First-principles data

According to vdW-DF-C09, β-W-type Nb3In has a conventional cell volume (Z = 2) of 146.8 Å³ and a volume per atom of 18.34 Å³.
According to DFT-r2SCAN, Sc3N2 (space group R-3m) has a cell volume (hexagonal axes) of 213.8 Å³ and a number of atoms in the cell of 15.
According to PET-OMat-S (machine-learned potential), BaPdO3 (space group P63mc, hexagonal) has a volume of the conventional unit cell of 157.7 Å³ and a number of formula units Z of 2.
At the r2SCAN+D3(BJ) level, TaTi2Sn2Se10 (space group C2/m, monoclinic) shows a conventional cell volume of 722.0 Å³, a number of formula units Z of 2 and a volume per atom of 24.07 Å³.
At the PET-OMAD-S (machine-learned potential) level, B4PN3 (space group P-43m) shows a cell volume (Z = 1) of 58.51 Å³.
According to DFT-PBEsol, ordered LiTiPtAl0.5Ga0.5 (space group P4mm, tetragonal) has a unit cell volume of 118.0 Å³ and a number of atoms in the cell of 8.
According to DFT-PBEsol, NaLi3Nb4O12 (space group R3, rhombohedral) has a conventional cell volume (hexagonal axes) of 656.2 Å³ and a number of formula units Z of 3.
At the DFT-r2SCAN level, YWN2 (space group Pnma, orthorhombic) shows a volume of the conventional unit cell of 191.5 Å³, a number of formula units Z of 4 and a volume per atom of 11.97 Å³.
According to DFT-r2SCAN, La4CoSnBi (space group Cmcm) has a unit cell volume of 896.3 Å³ and a number of atoms in the cell of 28.
According to DFT-PBE, Ta6SnSb (space group Pm-3, cubic) has a unit cell volume of 149.8 Å³ and a number of atoms in the cell of 8.
According to OFR2, stannite-type Cu2HgSiTe4 has a unit-cell volume (Z = 2) of 438.0 Å³ and a volume per atom of 27.37 Å³.
At the DFT-PBEsol level, Ti6ZnSb2 (space group P-62m, hexagonal) shows a unit cell volume (Z = 1) of 157.3 Å³.
According to PET-OMAD-S (machine-learned potential), W3Mo2 (space group C2/m) has a unit cell volume of 155.6 Å³ and a number of atoms in the cell of 10.
At the r2SCAN+SOC level, A15 Nb3Ga (space group Pm-3n, cubic) shows a unit cell volume of 137.5 Å³, a number of atoms in the cell of 8 and a volume per atom of 17.19 Å³.
At the vdW-DF-cx level, Bi3SeCl7 (space group P3m1, trigonal) shows a conventional cell volume (Z = 1) of 344.5 Å³.
At the PET-OMat-S (machine-learned potential) level, Na2AgCu3Cl6 (space group P31m, trigonal) shows a unit cell volume of 283.9 Å³ and a number of atoms in the cell of 12.
According to DFT-PBEsol, Na2ZnPbO4 (space group C2221) has a cell volume (32 atoms) of 501.2 Å³ and a volume per atom of 15.66 Å³.
At the DFT-r2SCAN level, HfRhSi (space group P-62m, hexagonal) shows a unit cell volume of 140.1 Å³ and a number of atoms in the cell of 9.
At the RPBE+D4 level, cubic AlAs shows a cell volume (Z = 4) of 178.8 Å³.
At the DFT (LDA) level, L12 Fe3Ge shows a cell volume V (4 atoms) of 44.38 Å³.
According to PET-MAD-S 1.6 (machine-learned potential), SrCaF4 (space group P4/mmm, tetragonal) has a cell volume of 89.09 Å³ and a number of formula units Z of 1.
At the MACE-MPA-0 (machine-learned potential) level, Li7TaO6 (space group R3, rhombohedral) shows a cell volume V (hexagonal axes) of 402.3 Å³ and a number of atoms in the cell of 42.
According to DFT-r2SCAN, clinopyroxene NaInGe2O6 has a unit cell volume of 502.8 Å³, a number of formula units Z of 4 and a volume per atom of 12.57 Å³.
At the DFT-r2SCAN level, Sr3PtP4 (space group Immm, orthorhombic) shows a unit cell volume (Z = 2) of 390.1 Å³.
According to DFT-PBEsol, InAl2P3 (space group I-4m2, tetragonal) has a cell volume V (12 atoms) of 263.7 Å³ and a volume per atom of 21.98 Å³.
At the DFT-r2SCAN level, orthorhombic YBa2Cu3O7 shows a conventional cell volume of 171.8 Å³, a number of atoms in the cell of 13 and a volume per atom of 13.21 Å³.
According to DFT-PBE, CaZrNi2Sb2 (space group P-4m2, tetragonal) has a unit cell volume of 246.7 Å³ and a number of formula units Z of 2.
At the PBE0 level, rock-salt KBr shows a cell volume V (Z = 4) of 295.6 Å³ and a volume per atom of 36.95 Å³.
According to DFT-PBEsol, ordered CoGe0.5Si0.5 (space group P21, monoclinic) has a volume of the unit cell (8 atoms) of 90.45 Å³ and a volume per atom of 11.31 Å³.
At the DFT-r2SCAN level, CdAlAsSe (space group R3m, rhombohedral) shows a unit-cell volume (hexagonal axes, 12 atoms) of 304.9 Å³.
According to DFT-r2SCAN, Ti2NCl2 MXene has a conventional cell volume of 78.75 Å³, a number of atoms in the cell of 5 and a volume per atom of 15.75 Å³.
At the r2SCAN+rVV10 level, Ba3SbCl3 (space group Pm-3m, cubic) shows a unit-cell volume of 288.6 Å³ and a number of formula units Z of 1.